Simulation summary

## Mn5In3O12 (space group P1)
r2SCAN+U results
energy above hull: 58 meV/atom
states at Fermi level: 0.13 per eV per atom
unenhanced Sommerfeld coefficient: 6.4 mJ/(mol K²)
density: 6.34 g/cm³

## Ho2Cu4As5 (space group I4/mmm)
r2SCAN+rVV10, harmonic, at constant volume results
harmonic heat capacity at 298 K by r2SCAN: 263 J/(mol K)

## Ba2CuO4 (space group Fmmm)
PBEsol+DMFT results
electronic heat capacity coefficient γ: 2.415 mJ/(mol K²)

## YCo2B2 (space group I4/mmm)
PBEsol+DMFT results
electronic heat capacity coefficient γ: 3.940 mJ/(mol K²)